Simulation summary

Q: What does r²SCAN+rVV10 give for Bi(IO3)3 [R-3]?
A: The lowest optical phonon frequency at Γ is 49 cm^-1, the max. Gamma-point phonon frequency (incl. LO/TO splitting) is 815 cm^-1 and the smallest principal static dielectric constant is 7.81.

Task: estimate the r²SCAN+rVV10 result for tetragonal AgGaSnSe4 (silver gallium tin selenide) [I-4, tetragonal].
Answer: density ρ 5.44 g/cm^3, ΔE vs. competing phases 11 meV/atom and cohesive energy (E_coh) 3.40 eV atom⁻¹
When AgGaSnSe4 (tetragonal) is measured, the density is 5.419 g/cm³ (calculated from X-ray cell).

Task: estimate the PET-OMat-S+D3(BJ) (machine-learned potential) result for cubic Ti-Co-Bi compound TiCoBi [F-43m, cubic].
Answer: atomic volume 17.6 Å³ per atom

Task: estimate the r²SCAN+rVV10 result for hexagonal Au-Hg-Sn compound Au2HgSn3 [P63/mcm, hexagonal].
Answer: spectrally averaged (700–1350 nm) volume-normalised absorption of a small nanosphere in water 2.5 μm² per μm³ and spectrally averaged (400–700 nm) volume-normalised absorption of a small nanosphere in water 10.7 μm² per μm³

Q: What does r²SCAN+rVV10 give for UV2O8 [C2/m] (no spin)?
A: The density ρ is 5.55 g/cm^3 and the cohesive energy (E_coh) is 6.25 eV atom⁻¹.
In experiments on UV2O8 (orthorhombic, Pnma), the density is 4.43 g/cm³ (experimental density).

Q: What does r²SCAN give for orthorhombic NaMgP (sodium magnesium phosphide) [Pnma, orthorhombic] (gap: HSE06, wavelength: 400, thickness: 500)?
A: The calculated Kane energy E_P of the lowest direct interband transition is 7.40 eV.

Task: estimate the r²SCAN result for monoclinic Co2GeSe3 [P21, monoclinic].
Answer: shear modulus of elasticity 91 GPa and E 218 GPa

Q: What does GW (G₀W₀@PBE) give for antifluorite lithium selenide?
A: The calculated VBM–CBM gap is 4.40 eV.

Task: estimate the r²SCAN result for monoclinic Ti2SnO6 (titanium tin oxide) [C2/c, monoclinic].
Answer: total magnetic moment per atom 0.00 μB/atom

Q: What does r²SCAN+rVV10 give for tetragonal K2Ba(OH)2S·6H2O [P4mm, tetragonal]?
A: The density ρ is 2.54 g/cm^3, the ΔE vs. competing phases is 4 meV/atom and the cohesive energy (E_coh) is 3.72 eV atom⁻¹.

Q: What does r²SCAN+rVV10 give for monoclinic TaVO3(OH) [P21, monoclinic]?
A: The maximum local magnetic moment is 2.04 Bohr magnetons, the J_s is 0.00 T and the energy change from FM to the most stable non-FM ordering is -9 meV per magnetic atom.

Task: estimate the r²SCAN+rVV10 result for monoclinic CsCuCdI6 (cesium copper cadmium iodide) [P2, monoclinic].
Answer: atomic volume 42.2 Å³ per atom

Q: What does CHGNet 0.3.0+D3(BJ) (machine-learned potential) give for a sheet of 3R-MoS2 [R3m] (4 layers)?
A: The cleaving energy is 0.47 J m-2.

Task: estimate the rev-vdW-DF2 result for rhombohedral Sn2SI2 [R-3m, rhombohedral].
Answer: total magnetic moment per atom 0.00 μB/atom

Task: estimate the r²SCAN result for monoclinic ZnBeSi2O6 [C2, monoclinic].
Answer: total magnetic moment per atom 0.00 μB/atom

Q: What does r²SCAN+D4 give for TiSiS4 [I-4]?
A: The ΔE_f is -0.98 eV atom⁻¹.